DFT results

r2SCAN run on Gd3MnGaS7 [P63, no. 173] finished: volume per atom = 21.2 Å³ per atom
Boltzmann equation in r²SCAN, with N's mass set to 28 run on ZnIn2GeN4 [Pmn21], temperature: 300, mass of: N, mass: 28.0 finished: wave-like tunneling fraction of the lattice thermal conductivity at 300 K from the Boltzmann transport equation in r2SCAN with the mass of one element altered = 0.52 %, relative weight of four-phonon processes in the scattering of heat-conducting phonons at 300 K after changing the mass of one atomic species (r2SCAN Boltzmann transport) = 4.3 %, mean free path above which phonons carry half of the heat at 300 K (Boltzmann transport equation, r²SCAN, altered mass for one element) = 238.8 nm, κ_L along a at 300 K (BTE, r2SCAN, one element's mass modified) = 26.30 W/m·K, r2SCAN lattice thermal conductivity κ_lat in the b direction at 300 K from the Boltzmann transport equation with one element's mass altered = 25.41 W/m·K, c-axis lattice thermal conductivity at 300 K from the Boltzmann transport equation in r2SCAN with the atomic mass of one element altered = 29.65 W/m·K
HSE06 run on FeCuC5N6O [I4mm, no. 107] finished: net magnetic moment μ = 0.07 Bohr magnetons per atom
r2SCAN run on NaMgRuCl6 [P-31c, no. 163] finished: net magnetic moment μ = 0.00 Bohr magnetons per atom
HSE06 run on Bi3In4S10 [P-1, no. 2], F_S, atomic position 2i: 0.38, 0.46, 0.67 (remark: further charges may be stable) finished: (-/+) charge transition level above the VBM = 1.51 eV, (-/+) charge transition level below the CBM = 0.07 eV
r²SCAN+rVV10 shifted to the HSE06 gap run on MoO2(HPO4)·H2O [P21/m] finished: threshold energy for direct absorption of 1 per micrometer = 4.85 eV, computed onset–gap separation (E_onset − E_gap) = 0.19 eV, threshold energy for direct absorption of 10 per micrometer = 4.92 eV, direct-transition absorption coefficient α(589 nm) = 0.00 per μm, maximum theoretical PV efficiency for a 0.5-micrometer-thick absorber (direct absorption only) = 0.0 %
r²SCAN with HSE06 band edges run on FePb on amorphous Al2O3 (remark: a learned potential made the glass; doubtful) finished: Schottky barrier Φ_p = 4.136 eV
HSE06 run on InSb-IV [Cmcm], W substituting for In (site 1 of 2), 1 in 12 (remark: doubtful: the cells may differ in a second way, such as a distortion that only some of them made, so their differences needn't come from the stated change) finished: density of electronic states g(E) within roughly 0.4 eV on either side of the Fermi level = 0.365 states/eV per atom
r²SCAN+rVV10 run on Tl5Cd2Cl12 [C2/m, no. 12] finished: EFG V_zz (Cd) = -2.60 ×10²¹ V/m², EFG asymmetry parameter η at the Cd site = 0.83
r²SCAN+U run on Li2PbVCl6 [R3, no. 146] finished: electron DOS effective mass = 3.9 m_0, conduction-band effective DOS at 300 K = 1.9e+20 cm⁻³, gap to the next-higher conduction band in the same spin channel = 0.08 eV, hole mass = 34 m_0, m*_DOS,h = 22 m_0, valence band effective density of states N_v at 300 K = 2.5e+21 cm⁻³
r²SCAN+rVV10 with HSE06 band edges run on PtS2(0001) on ScCl3(0001) finished: valence-band offset (PtS2 minus ScCl3) = 3.00 eV, conduction-band offset (PtS2 minus ScCl3) = -0.95 eV
LDA run on galena (PbS), As_Pb, on 1 of 16 sublattice sites finished: computed widest band gap in the vicinity of the Fermi level = 0.455 eV, computed gap between the highest occupied and lowest unoccupied levels = 0.000 eV [measured: undoped PbS (Fm-3m): band gap = 0.4 eV (bulk)]